Computed values

1. orthorhombic IrPt3Si2 (Pmn21, No. 31): DFT-r2SCAN unit cell volume (12 atoms) 181.6 Å³, volume per atom 15.13 Å³
2. monoclinic Rb3PbF6 (P21/c, No. 14): DFT-HSE06 conventional cell volume (20 atoms) 437.6 Å³
3. rhombohedral CaMgTe2 (R-3m, No. 166): DFT-r2SCAN conventional cell volume (hexagonal axes) 351.8 Å³, number of atoms in the cell 12
4. orthorhombic LuMgCo2 (Pmma, No. 51): DFT-r2SCAN unit-cell volume 141.0 Å³, number of formula units Z 2
5. monoclinic SnGeO2 (Cm, No. 8): rev-vdW-DF2 unit cell volume 266.0 Å³, number of formula units Z 4
6. Fe2(SeO3)3 (P63/m): revPBE cell volume V 458.4 Å³, number of atoms in the cell 28, volume per atom 16.37 Å³
7. tetragonal TiNi (P4/mmm, No. 123): DFT-PBEsol unit cell volume (Z = 1) 26.11 Å³, volume per atom 13.06 Å³
8. tetragonal Ba4GeP (P4/mmm, No. 123): r²SCAN+SOC cell volume V (6 atoms) 242.0 Å³
9. Ga2TaAsO8 (Cmmm): SevenNet-l3i5 (machine-learned potential) volume of the unit cell 256.4 Å³, number of atoms in the cell 24, volume per atom 10.68 Å³
10. Sb3Te2 (P-3m1): DFT-r2SCAN conventional cell volume 998.1 Å³, number of atoms in the cell 30
11. NbW (P4/nmm): DFT-r2SCAN cell volume V 67.24 Å³, number of formula units Z 2, volume per atom 16.81 Å³
12. Sr2HfTiO6 (Pmm2): DFT-PBE unit cell volume (10 atoms) 134.5 Å³
13. trigonal InAlO (P3, No. 143): DFT-r2SCAN unit cell volume (Z = 24) 1162 Å³
14. wurtzite GaN: PET-OMAD-S (machine-learned potential) volume of the unit cell (4 atoms) 45.52 Å³
15. orthorhombic CaTa3ON5 (Cmcm, No. 63): DFT-HSE06 cell volume V (Z = 8) 977.6 Å³, volume per atom 12.22 Å³
16. tetragonal FePdNi2 (P4/mmm, No. 123): PET-OMat-S (machine-learned potential) unit-cell volume (4 atoms) 49.17 Å³